2H-AgGaO2 [P63/mmc], (10-11) surface, ending in half a plane of Ga over O by r²SCAN → filled surface states above valence top 0.11 eV, tensile surface stress averaged over directions 0.1 N/m
ScRuSn intermetallic [P4/nmm] by r²SCAN → mean Bader basin volume (Sc) 12.1 Å³, mean Bader basin volume (Ru) 20.5 Å³, mean Bader basin volume (Sn) 28.9 Å³
Ir3Ga2Al intermetallic [P4/mmm] by r²SCAN → plasma frequency 4.35 eV, rms Fermi velocity 6.59 ×10⁵ m/s, resistivity times mean free path 21.1 ×10⁻¹⁶ Ω m², lowest plasma frequency 4.30 eV, highest plasma frequency 4.37 eV, resistivity times mean free path along best axis 20.7 ×10⁻¹⁶ Ω m²
VCrNi8 intermetallic [P4/m], +1.2% biaxial strain in the (001) plane by r²SCAN (remark: without LO-TO splitting) → highest zone-center phonon frequency 278 cm⁻¹
cadmium cobalt fluoride CdCo2F6 [P-31m], (10-10)-oriented surface, 13.4 Å film by HSEsol → largest spin moment on one atom 2.733 μB
YHfCu4 [P4/mmm] by r²SCAN → states at the Fermi level per eV per atom of its element (Y 4d) 0.34, states at the Fermi level per eV per atom of its element (Hf 5d) 1.09, states at the Fermi level per eV per atom of its element (Cu 3d) 0.071
VO2(B) [C2/m] by r²SCAN → formation energy -2.64 eV per atom [expt.: VO2 (P21/c): formation enthalpy = -715.94 kJ/mol (298 K)]
Ga-1212 (Sr2PrCu2GaO7) by r²SCAN → formation energy -2.31 eV per atom
ScPd6Ga intermetallic [Cmmm] by r²SCAN → electrons per atom (filled shells, Sc 3d) 1.7, band centre from the Fermi level (filled shells, Sc 3d) -2.60 eV, electrons per atom (filled shells, Pd 4d) 9.3, band centre from the Fermi level (filled shells, Pd 4d) -2.72 eV, electrons per atom (filled shells, Ga 4s) 1.3, band centre from the Fermi level (filled shells, Ga 4s) -6.25 eV
amorphous 49.4TiO2–12.4La2O3–22.5SiO2–15.7HfO2 (mol%) by r²SCAN+rVV10 (remark: a learned potential made the glass; this method failed its lab check; its conductivities tend to be low) → Allen-Feldman thermal conductivity (100 K) 0.377 W/(m K), Allen-Feldman thermal conductivity (150 K) 0.523 W/(m K), Allen-Feldman thermal conductivity (200 K) 0.631 W/(m K), Allen-Feldman thermal conductivity (250 K) 0.710 W/(m K), Allen-Feldman thermal conductivity (400 K) 0.843 W/(m K), Allen-Feldman thermal conductivity (500 K) 0.887 W/(m K)
rubidium palladium hydride Rb2PdH6 [Fm-3m] by GGA-PBEsol → hole mass (harmonic mean over directions) 3.514 m_e, shear modulus (Hill average) 7.34 GPa, Young's modulus (Hill average) 18.97 GPa, elastic constant C11 24.87 GPa, elastic constant C12 10.45 GPa
rubidium silver tin chloride RbAgSnCl6 [P312], on the lattice of CsAgSnCl6 by r²SCAN → lowest optical phonon at the zone centre (negative if imaginary) 27.25 cm⁻¹
LiZn12 [I4/mmm], (101) surface by r²SCAN → adsorption energy of whole H2O in r2SCAN -0.75 eV
Ba2AgTaO6 [Fm-3m], at 300 K by r²SCAN → cubic forces at classical thermal displacements percent of harmonic 19, four phonon percent of heat carrying phonons scattering 16, tunnelling percent of conductivity 7
yttrium indium nitride Y7In3N2 [Cmmm] by r²SCAN → states at the Fermi level 0.39 per eV per atom
tin tetrafluoride [I4/mmm], hole carriers by r²SCAN with spin–orbit coupling → Seebeck coefficient at 900 K (doping 1e+18 per cm³) 927 μV/K, Seebeck coefficient at 900 K (doping 1e+19 per cm³) 729 μV/K, Seebeck coefficient at 900 K (doping 1e+20 per cm³) 530 μV/K, Seebeck coefficient at 900 K (doping 1e+21 per cm³) 334 μV/K